Pd$_7$GaTe$_2$ [#139] was studied in r2SCAN meta-GGA, where its unit cell volume (Z = 2) equals 354.2 Å³.
Within r2SCAN meta-GGA, Be$_4$TeO$_7$ [#216] is found to have a unit cell volume (Z = 4) of 435.9 Å³.
Within r2SCAN+rVV10, Cs$_2$GeSe$_3$ [#12] is found to have a unit cell volume of 887.0 Å³ and a number of formula units Z of 4.
Within r2SCAN meta-GGA, SrGaAl [#194] is found to have a unit cell volume of 160.4 Å³ and a number of formula units Z of 2.
hexagonal diamond tin [#194] was studied in PET-OMAD-S (machine-learned potential), where its unit cell volume (4 atoms) equals 139.2 Å³ and its volume per atom equals 34.79 Å³.
ordered InSbSe$_{0.5}$S$_{0.5}$ [#6] was studied in r2SCAN+D3(BJ), where its unit cell volume equals 191.3 Å³ and its number of atoms in the cell equals 6.
Within r2SCAN+rVV10, BiSbSe3 [Pnma] is found to have a unit cell volume of 594.0 Å³ and a number of atoms in the cell of 20.
MgPo [P63/mmc] was studied in r2SCAN+rVV10, where its unit cell volume (8 atoms) equals 227.5 Å³.
Within PET-OMAD-S (machine-learned potential), ordered Cd$_{0.2}$Hg$_{0.2}$Mg$_{0.6}$Se [#8] is found to have a unit cell volume (20 atoms) of 541.9 Å³.
Within r2SCAN+U, MnFeP$_2$O$_7$ [#7] is found to have a unit cell volume of 378.4 Å³ and a number of atoms in the cell of 22.
Ba$_2$CuZnO$_4$ [#123] was studied in SevenNet-l3i5 (machine-learned potential), where its unit cell volume equals 144.7 Å³, its number of formula units Z equals 1 and its volume per atom equals 18.08 Å³.
anatase hafnium oxide was studied in DFT-LDA, where its unit cell volume (12 atoms) equals 163.1 Å³ and its volume per atom equals 13.59 Å³.
marcasite-type FeP2 [Pnnm] was studied in PET-OMat-S (machine-learned potential), where its unit cell volume equals 76.08 Å³, its number of atoms in the cell equals 6 and its volume per atom equals 12.68 Å³.
VPd$_4$Cu$_3$ [#123] was studied in r2SCAN meta-GGA, where its unit cell volume equals 107.6 Å³ and its number of atoms in the cell equals 8.
Within rev-vdW-DF2, 1T-tantalum ditelluride [#164] is found to have a unit cell volume (3 atoms) of 80.47 Å³.
perovskite potassium cobalt fluoride [#221] was studied in optB86b-vdW, where its unit cell volume equals 66.95 Å³, its number of atoms in the cell equals 5 and its volume per atom equals 13.39 Å³.